{"formula": "Al6NP4As", "sg": "P3m1, no. 156", "xc": "DFT-PBEsol", "unit cell volume [Å³]": 228.8, "number of formula units Z": 1}
{"formula": "NbVPt3Zn", "sg": "I4/mmm, no. 139", "xc": "DFT (r2SCAN)", "unit cell volume [Å³]": 355.3, "number of atoms in the cell": 24, "volume per atom [Å³]": 14.80}
{"formula": "YNiP2", "sg": "I-4m2, no. 119", "xc": "DFT (r2SCAN)", "unit cell volume [Å³]": 132.4, "number of atoms in the cell": 8}
{"formula": "MgAl2", "sg": "I4_1/amd, no. 141", "xc": "DFT (r2SCAN)", "unit cell volume (24 atoms) [Å³]": 426.2}
{"formula": "Ba2Ti13O22", "sg": "P2_1, no. 4", "xc": "r2SCAN+U", "unit cell volume (74 atoms) [Å³]": 856.2}
{"formula": "BaMg6Zn4", "sg": "P-6m2, no. 187", "xc": "DFT (r2SCAN)", "unit cell volume [Å³]": 240.0, "number of atoms in the cell": 11}
{"formula": "CaMg4Au2", "sg": "P4_2/mnm, no. 136", "xc": "DFT (r2SCAN)", "unit cell volume (14 atoms) [Å³]": 306.9}
{"formula": "stannous oxide", "sg": "Cmce, no. 64", "xc": "r2SCAN+rVV10", "unit cell volume [Å³]": 282.7, "number of atoms in the cell": 16, "volume per atom [Å³]": 17.67}
{"formula": "sodium lanthanum titanate", "sg": "P4/mmm, no. 123", "xc": "DFT-PBE", "unit cell volume (Z = 1) [Å³]": 119.2}
{"formula": "Ac3N2", "sg": "Fddd", "xc": "r2SCAN+D4", "unit cell volume [Å³]": 2016, "number of formula units Z": 16}
{"formula": "ScGaO3", "sg": "P63/mmc", "xc": "DFT (r2SCAN)", "unit cell volume [Å³]": 110.9, "number of atoms in the cell": 10}
{"formula": "Tl4ClBr3", "sg": "Cmmm", "xc": "DFT-PBE", "unit cell volume [Å³]": 514.5, "number of formula units Z": 2, "volume per atom [Å³]": 32.16}